First-principles data

compound  space group  method  result
orthorhombic perovskite yttrium indium oxide  -  PBEsol  unit cell volume (20 atoms) 256.7 Å³
NaCuBi2O2S2  P-4m2  rev-vdW-DF2  conventional cell volume (8 atoms) 137.5 Å³